DFT results

rhombohedral BiMoF₆ (#148) | r²SCAN+U | unit cell volume (hexagonal axes, 24 atoms): 389.5 Å³
orthorhombic Gd₃Ni₂ (#62) | DFT-PBE | volume of the unit cell: 491.4 Å³ | number of atoms in the cell: 20